Computed values

PET-MAD-S 1.6 (machine-learned potential) run on Zr2AlSb (Pmn21) finished: cell volume V (8 atoms) = 169.5 Å³
EAM (force field) run on Au (Fm-3m) finished: cell volume V (4 atoms) = 67.92 Å³
r²SCAN+rVV10 run on NaPbYO3 (P21/m) finished: cell volume V = 188.0 Å³, number of formula units Z = 2, volume per atom = 15.67 Å³
DFT-HSE06 run on tetragonal BiAg3S4 (I-42m, no. 121) finished: cell volume V (Z = 2) = 405.4 Å³
DFT-r2SCAN run on orthorhombic Ni3Si2 (Pnma, no. 62) finished: cell volume V (Z = 4) = 230.6 Å³
MACE-MPA-0+D3(BJ) (machine-learned potential) run on orthorhombic TaScN2O (Cmmm, no. 65) finished: cell volume V = 321.7 Å³, number of formula units Z = 4, volume per atom = 16.08 Å³
MACE-MPA-0 (machine-learned potential) run on orthorhombic Ir3Co3Cr2 (Fmmm, no. 69) finished: cell volume V (32 atoms) = 404.1 Å³
DFT-PBE run on Hf2Ta3CN4 (Cm) finished: cell volume V = 228.0 Å³, number of formula units Z = 2
DFT-r2SCAN run on Si (Ia-3) finished: cell volume V (16 atoms) = 293.8 Å³
DFT-r2SCAN run on In2MoO5 (Cc) finished: cell volume V (96 atoms) = 1186 Å³, volume per atom = 12.35 Å³
r²SCAN+D3(BJ)-ATM run on trigonal ScYRb2S4 (P-3m1, no. 164) finished: cell volume V = 203.9 Å³, number of formula units Z = 1
rVV10 run on monoclinic LaCsP4O12 (P21, no. 4) finished: cell volume V (36 atoms) = 596.5 Å³